| Compound | Space group | Functional | Exfoliation energy without layer relaxation [meV/Å²] | Bulk interlayer spacing [Å] | Shortest interatomic distance between layers [Å] |
|---|---|---|---|---|---|
| ZrSn2F8 | C2/m | r2SCAN+rVV10 | 42.9 | 5.17 | 2.84 |